Q: What does HSE06 give for Ba2Sn [P6_3/mmc, #194]?
A: The cell volume (Z = 2) is 253.0 Å³.

Q: What does PET-OMat-S (machine-learned potential) give for Cd3GaN [Pm-3m, #221]?
A: The cell volume is 101.0 Å³, the number of atoms in the cell is 5 and the volume per atom is 20.20 Å³.

Task: estimate the r2SCAN result for Y6AsP2Se3 [C2/m, #12].
Answer: volume of the unit cell 570.7 Å³, number of atoms in the cell 24 and volume per atom 23.78 Å³

Task: estimate the r2SCAN result for VNiP [Pnma, #62].
Answer: unit cell volume (12 atoms) 139.9 Å³